BaInNbO5 (C2/c)
functional: DFT-r2SCAN
theoretical dE_g^dir/d ln V: -4.04 eV
B: 81.6 GPa

Ag1 Sb1 Se2 (C2/c)
functional: DFT-r2SCAN
theoretical dE_g^dir/d ln V: 7.42 eV
B: 35.4 GPa

Ga2 Mn1 S3 Se1 (P1)
functional: DFT-r2SCAN
theoretical dE_g^dir/d ln V: -1.90 eV
fractional change in magnetic moment per fractional change in volume: 0.05
B: 42.8 GPa

Ga2 H3 O9 P3 (P63/m)
functional: DFT-r2SCAN
theoretical dE_g^dir/d ln V: -1.32 eV
B: 30.1 GPa